Formula, Space group, Functional, Result
monoclinic ZrTa3C4, No. 12, r2SCAN, volume of the unit cell 369.8 Å³; number of formula units Z 4
rhombohedral Ir3Si4, No. 166, MACE-MPA-0 (machine-learned potential), volume of the unit cell (hexagonal axes) 324.1 Å³; number of formula units Z 3
tetragonal stannous oxide, -, PBE+D3(BJ), volume of the unit cell (4 atoms) 69.95 Å³
monoclinic Pt2SiAs, No. 11, r2SCAN, volume of the unit cell 137.0 Å³; number of formula units Z 2
monoclinic Nb8Co4SnSb3, No. 8, HSE06, volume of the unit cell 553.5 Å³; number of atoms in the cell 32; volume per atom 17.30 Å³
monoclinic Li5Fe2N4, No. 5, r²SCAN+rVV10, volume of the unit cell (22 atoms) 204.8 Å³
HfZrGeSiO8, P-1, r2SCAN, volume of the unit cell (12 atoms) 127.2 Å³; volume per atom 10.60 Å³
Hg6S4SeTe, P3m1, r2SCAN, volume of the unit cell 337.1 Å³; number of atoms in the cell 12
tetragonal CaCuSF, No. 129, r2SCAN, volume of the unit cell (8 atoms) 119.7 Å³
monoclinic Al4B2N4AsP, No. 8, r²SCAN+D3(BJ)-ATM, volume of the unit cell (24 atoms) 271.5 Å³
cubic YbB6 (ytterbium hexaboride), No. 221, BEEF-vdW, volume of the unit cell 70.56 Å³; number of atoms in the cell 7
trigonal Fe5Sn, No. 164, PET-OMat-S (machine-learned potential), volume of the unit cell 78.15 Å³; number of formula units Z 1